We ran r2SCAN on VMo2N3 in P63/mcm and found that its magnetic moment per formula unit is 0.00 μB.
When Sm2SbO2 in I4/mmm is calculated with PBEsol (remark: another spin order may be lower), the magnetic moment per formula unit is 10.20 μB.
When PdBi in I41/a is calculated with r2SCAN, the magnetic moment per formula unit is 0.00 μB.
We ran vdW-DF-cx on InOBr in Pmmn and found that its magnetic moment per formula unit is 0.00 μB.
When MnFeNi4Si2 in P4/mmm is calculated with HSEsol (remark: another spin order may be lower), the magnetic moment per formula unit is 8.87 μB.
We ran r2SCAN on Y2Fe2B2C in C2/m and found that its magnetic moment per formula unit is 0.00 μB.
We ran HSE06 on Cs2PbSi in P-42c and found that its magnetic moment per formula unit is 0.00 μB.
We ran PBEsol on Mn3Si in Pm-3n (remark: other calculations of this phase find no net moment) and found that its magnetic moment per formula unit is 1.60 μB.
When Ag3InHfO5 in P2/c is calculated with r2SCAN, the magnetic moment per formula unit is 0.00 μB.
When CeGd2In3 in P4/mmm is calculated with PBEsol+U+SOC (remark: another spin order may be lower), the magnetic moment per formula unit is 15.73 μB.
When SrAuAs in P63/mmc is calculated with r2SCAN+rVV10, the magnetic moment per formula unit is 0.00 μB.
We ran r2SCAN on Mn3Fe in P4/mmm and found that its magnetic moment per formula unit is 5.0 μB.
We ran r2SCAN on Y2Sc3Ni3 in P4/mmm (remark: the magnetic order is undecided) and found that its magnetic moment per formula unit is 0.11 μB.
When Na4Li7Cu3SnTe9 in C2221 is calculated with r2SCAN, the magnetic moment per formula unit is 0.00 μB.
We ran r2SCAN+rVV10 on ZnIn4P4S in R3m and found that its magnetic moment per formula unit is 0.00 μB.
We ran r2SCAN on LuGaSe2 in R3m and found that its magnetic moment per formula unit is 0.00 μB.
When Mn3FeB4 in Pm is calculated with LDA, the magnetic moment per formula unit is 6.84 μB.
We ran r2SCAN+D4 on TeCl4F2 in I4/m and found that its magnetic moment per formula unit is 0.00 μB.
When YFe5P3 in Pnma is calculated with r2SCAN, the magnetic moment per formula unit is 0.00 μB.
We ran r2SCAN on Hf3Pb2B4 in P-6m2 and found that its magnetic moment per formula unit is 0.00 μB.
When Ag2MoBr6 in P-31c is calculated with r2SCAN+rVV10, the magnetic moment per formula unit is 2.00 μB.
When NaInZrTeSe6 in C2 is calculated with r2SCAN+rVV10, the magnetic moment per formula unit is 0.00 μB.
When CaGdBi in P63/mmc is calculated with PBE, the magnetic moment per formula unit is 0.00 μB.
We ran r2SCAN on Ta4Co5 in I4/mmm and found that its magnetic moment per formula unit is 4.24 μB.